DFT results

Within r²SCAN, a (42-1)-oriented surface of AlGe11Ta18 (space group C2, No. 5) is found to have a surface formation energy of 1.8 J m⁻².

CsF6LaSr (space group P-6, No. 174) was studied in PBE0, where its computed lowest direct bandgap equals 9.64 eV and its ρ equals 5.21 g/cm³.

P at the S position in S3Sc2 (space group Fddd, No. 70) (site 32h at 0.12 0.37 0.21, in the growth that favours it most) was studied in r2SCAN with HSE06 band edges (remark: further charges may be stable), where its E_form at the VBM (q = +3) equals -0.41 eV, its E_form at the VBM (q = +2) equals 0.85 eV, its E_form at the VBM (q = +1) equals 1.02 eV, its E_form at the VBM (q = 0) equals 1.69 eV and its E_form at the VBM (q = -1) equals 2.48 eV.

HfPt4Se9Te (space group P3m1, No. 156) (+0.8% biaxial strain in the (0001) plane) was studied in r2SCAN+D3(BJ) (remark: without LO-TO splitting), where its maximum zone-center phonon frequency (no LO-TO splitting) equals 232 cm^-1.